{"formula": "tetragonal HfZrBi", "sg": "P4/nmm", "xc": "r2SCAN", "Im ε_inter at ħω = 3 eV": 13, "Im ε_inter at ħω = 5 eV": 11}
{"formula": "orthorhombic La4Ni3Si", "sg": "Pmm2", "xc": "r2SCAN", "Im ε_inter at ħω = 3 eV": 14, "Im ε_inter at ħω = 5 eV": 6.9}
{"formula": "tetragonal Ca3HfRh4", "sg": "P4/mmm", "xc": "r2SCAN", "Im ε_inter at ħω = 0.5 eV": 94, "Im ε_inter at ħω = 0.75 eV": 52, "Im ε_inter at ħω = 1 eV": 33, "Im ε_inter at ħω = 1.25 eV": 18, "Im ε_inter at ħω = 1.5 eV": 14, "Im ε_inter at ħω = 2 eV": 9.3}
{"formula": "cubic FeCo", "sg": "Fd-3m", "xc": "r2SCAN", "Im ε_inter at ħω = 0.5 eV": 37, "Im ε_inter at ħω = 0.75 eV": 16, "Im ε_inter at ħω = 1 eV": 16, "Im ε_inter at ħω = 1.25 eV": 19, "Im ε_inter at ħω = 1.5 eV": 19, "Im ε_inter at ħω = 2 eV": 19}
{"formula": "trigonal LiMn3S4F2", "sg": "P-3m1", "xc": "r²SCAN+rVV10", "Im ε_inter at ħω = 3 eV": 4.9, "Im ε_inter at ħω = 5 eV": 4.1}
{"formula": "monoclinic ScTaNb2C4", "sg": "P2/m", "xc": "r2SCAN", "Im ε_inter at ħω = 3 eV": 12, "Im ε_inter at ħω = 5 eV": 12}
{"formula": "tetragonal YCoGa5", "sg": "P4/mmm", "xc": "r2SCAN", "Im ε_inter at ħω = 0.5 eV": 35, "Im ε_inter at ħω = 0.75 eV": 33, "Im ε_inter at ħω = 1 eV": 29, "Im ε_inter at ħω = 1.25 eV": 25, "Im ε_inter at ħω = 1.5 eV": 24, "Im ε_inter at ħω = 2 eV": 24}
{"formula": "orthorhombic Ca3In4Sn", "sg": "Cmcm", "xc": "r2SCAN", "Im ε_inter at ħω = 0.5 eV": 31, "Im ε_inter at ħω = 0.75 eV": 26, "Im ε_inter at ħω = 1 eV": 21, "Im ε_inter at ħω = 1.25 eV": 23, "Im ε_inter at ħω = 1.5 eV": 29, "Im ε_inter at ħω = 2 eV": 27}
{"formula": "orthorhombic WCoNiRu", "sg": "Pmmm", "xc": "r2SCAN", "Im ε_inter at ħω = 0.5 eV": 71, "Im ε_inter at ħω = 0.75 eV": 71, "Im ε_inter at ħω = 1 eV": 60, "Im ε_inter at ħω = 1.25 eV": 58, "Im ε_inter at ħω = 1.5 eV": 59, "Im ε_inter at ħω = 2 eV": 41}
{"formula": "hexagonal ThNi2H2", "sg": "P6/mmm", "xc": "r2SCAN", "Im ε_inter at ħω = 0.5 eV": 49, "Im ε_inter at ħω = 0.75 eV": 56, "Im ε_inter at ħω = 1 eV": 40, "Im ε_inter at ħω = 1.25 eV": 33, "Im ε_inter at ħω = 1.5 eV": 28, "Im ε_inter at ħω = 2 eV": 16}
{"formula": "monoclinic Sr2PdIn2", "sg": "C2/m", "xc": "r2SCAN", "Im ε_inter at ħω = 3 eV": 5.5, "Im ε_inter at ħω = 5 eV": 3.3}
{"formula": "tetragonal Ti5NiZn4", "sg": "P4/mmm", "xc": "r2SCAN", "Im ε_inter at ħω = 3 eV": 15, "Im ε_inter at ħω = 5 eV": 7.0}
{"formula": "trigonal Y2ScAs3", "sg": "P-3m1", "xc": "r2SCAN", "Im ε_inter at ħω = 3 eV": 11, "Im ε_inter at ħω = 5 eV": 8.6}
{"formula": "orthorhombic ScRuIrIn", "sg": "Pmmm", "xc": "r2SCAN", "Im ε_inter at ħω = 3 eV": 15, "Im ε_inter at ħω = 5 eV": 12}
{"formula": "BaCaCuGe2Si", "sg": "Fmmm", "xc": "r2SCAN", "Im ε_inter at ħω = 0.5 eV": 29, "Im ε_inter at ħω = 0.75 eV": 18, "Im ε_inter at ħω = 1 eV": 8.7, "Im ε_inter at ħω = 1.25 eV": 8.4, "Im ε_inter at ħω = 1.5 eV": 11, "Im ε_inter at ħω = 2 eV": 17}
{"formula": "Au5GaSb", "sg": "P4/mmm", "xc": "r2SCAN", "Im ε_inter at ħω = 3 eV": 7.6, "Im ε_inter at ħω = 5 eV": 5.3}
{"formula": "LaPdAu2", "sg": "Cmcm", "xc": "r2SCAN", "Im ε_inter at ħω = 3 eV": 12, "Im ε_inter at ħω = 5 eV": 7.9}
{"formula": "orthorhombic Sr2PdAgIn4", "sg": "Amm2", "xc": "r2SCAN", "Im ε_inter at ħω = 0.5 eV": 47, "Im ε_inter at ħω = 0.75 eV": 40, "Im ε_inter at ħω = 1 eV": 33, "Im ε_inter at ħω = 1.25 eV": 27, "Im ε_inter at ħω = 1.5 eV": 20, "Im ε_inter at ħω = 2 eV": 18}
{"formula": "monoclinic Ca2AgSi2", "sg": "C2/m", "xc": "r2SCAN", "Im ε_inter at ħω = 3 eV": 15, "Im ε_inter at ħω = 5 eV": 6.2}
{"formula": "rhombohedral GaZr4Se8", "sg": "R-3m", "xc": "r²SCAN+rVV10", "Im ε_inter at ħω = 0.5 eV": 9.8, "Im ε_inter at ħω = 0.75 eV": 3.2, "Im ε_inter at ħω = 1 eV": 2.1, "Im ε_inter at ħω = 1.25 eV": 2.4, "Im ε_inter at ħω = 1.5 eV": 3.0, "Im ε_inter at ħω = 2 eV": 9.3}
{"formula": "orthorhombic ordered LaGa2.5Al1.5", "sg": "Ibam", "xc": "r2SCAN", "Im ε_inter at ħω = 3 eV": 19, "Im ε_inter at ħω = 5 eV": 6.3}
{"formula": "tetragonal MgHfIr2", "sg": "P4/mmm", "xc": "r2SCAN", "Im ε_inter at ħω = 0.5 eV": 60, "Im ε_inter at ħω = 0.75 eV": 41, "Im ε_inter at ħω = 1 eV": 35, "Im ε_inter at ħω = 1.25 eV": 32, "Im ε_inter at ħω = 1.5 eV": 31, "Im ε_inter at ħω = 2 eV": 23}
{"formula": "tetragonal HfZrNbAu", "sg": "P4mm", "xc": "r2SCAN", "Im ε_inter at ħω = 0.5 eV": 63, "Im ε_inter at ħω = 0.75 eV": 53, "Im ε_inter at ħω = 1 eV": 43, "Im ε_inter at ħω = 1.25 eV": 29, "Im ε_inter at ħω = 1.5 eV": 21, "Im ε_inter at ħω = 2 eV": 18}
{"formula": "BaCaMg2Sn2", "sg": "P-3m1", "xc": "r2SCAN", "Im ε_inter at ħω = 3 eV": 16, "Im ε_inter at ħω = 5 eV": 5.0}